Sn3SSeTe (P3m1, trigonal)
functional: LDA
conventional cell volume (Z = 1): 156.3 Å³

ScInN2 (Amm2, orthorhombic)
functional: r2SCAN
volume of the conventional unit cell: 288.7 Å³
number of atoms in the cell: 24
volume per atom: 12.03 Å³

HfSi2 (P6422, hexagonal)
functional: r2SCAN
unit cell volume (Z = 3): 144.1 Å³

TaNbN (P4/nmm, tetragonal)
functional: PBEsol
unit cell volume: 77.12 Å³
number of formula units Z: 2

Ta3NTe3 (P63/m, hexagonal)
functional: r2SCAN
unit cell volume: 292.0 Å³
number of formula units Z: 2

MoW2S6 (Cm, monoclinic)
functional: r2SCAN+D3(BJ)
volume of the conventional unit cell (18 atoms): 322.4 Å³

ZrFe5Ge (P4/nmm, tetragonal)
functional: r2SCAN
unit-cell volume: 195.3 Å³
number of atoms in the cell: 14
volume per atom: 13.95 Å³

Zr4N (Cmce, orthorhombic)
functional: PBEsol
volume of the unit cell (20 atoms): 376.1 Å³